Formula & Symmetry & Theory & Result \\
\hline
CdIn₂GeO₆ & P6̄m2 & SevenNet-l3i5 (machine-learned potential) & volume of the conventional unit cell 135.6 Å³; number of atoms in the cell 10; volume per atom 13.56 Å³ \\
Cs2ZrO3 & Cmcm & r2SCAN & conventional cell volume 522.5 Å³; number of atoms in the cell 24 \\
SnSiGe2O8 & P2 & PBE+D3 & unit-cell volume 118.0 Å³; number of atoms in the cell 12 \\
GdNi₄Ga₂Al & R3̄m & SevenNet-0 (machine-learned potential) & volume of the conventional unit cell (hexagonal axes, Z = 3) 351.1 Å³; volume per atom 14.63 Å³ \\
MgZnSe₂ & P3m1 & PBE & unit cell volume 101.1 Å³; number of formula units Z 1 \\
TlDyTe4 & P4/nbm & r2SCAN & unit cell volume 404.5 Å³; number of formula units Z 2; volume per atom 33.71 Å³ \\
SrZnGa₂Si & Imm2 & r2SCAN & conventional cell volume (10 atoms) 200.1 Å³ \\
MgCd₂Sn & P4/mmm & SevenNet-l3i5 (machine-learned potential) & conventional cell volume 95.17 Å³; number of atoms in the cell 4 \\
RbLi₂ScP₂ & P3̄m1 & HSE06 & unit cell volume (6 atoms) 124.2 Å³ \\
Ca₄NiFeMo₂O₁₂ & P1̄ & r2SCAN+U & unit cell volume (Z = 1) 230.8 Å³ \\
RhSn₂ & Cmce & HSE12 & cell volume (24 atoms) 482.2 Å³ \\
Li₇Rh & Pmna & r2SCAN & unit-cell volume (16 atoms) 256.6 Å³ \\
RbTlPaBr₆ & P3̄1c & r2SCAN+rVV10 & unit cell volume 717.5 Å³; number of atoms in the cell 18 \\
Tl₂PdF₃I & Amm2 & r2SCAN & volume of the unit cell (14 atoms) 318.4 Å³ \\
MgNi₆AsP₃ & Amm2 & MACE-MPA-0 (machine-learned potential) & volume of the conventional unit cell 270.5 Å³; number of atoms in the cell 22 \\
ε-indium(II) selenide & - & r2SCAN+D3(BJ) & volume of the unit cell (8 atoms) 236.5 Å³ \\
Mg₃Ga₂O₆ & R3m & r2SCAN & unit-cell volume (hexagonal axes) 364.2 Å³; number of atoms in the cell 33 \\
LiAlW₂N₄ & P3̄m1 & r2SCAN & cell volume V (Z = 1) 74.16 Å³ \\
BePO₂N & Cc & r2SCAN & cell volume 193.2 Å³; number of atoms in the cell 20 \\
Fe₂CoAu & P4/nmm & r2SCAN & unit-cell volume (Z = 2) 105.5 Å³ \\
CsS₄ & Pbcm & r2SCAN+rVV10 & unit cell volume (Z = 16) 2296 Å³; volume per atom 28.70 Å³ \\
CoNi₂Zn & Fm3̄m & r2SCAN & conventional cell volume (16 atoms) 181.3 Å³ \\
Rb2MgPb & P4/nmm & r2SCAN & volume of the conventional unit cell 389.8 Å³; number of formula units Z 2 \\
W₂MoSi & Ama2 & HSE06 & volume of the conventional unit cell 233.7 Å³; number of formula units Z 4 \\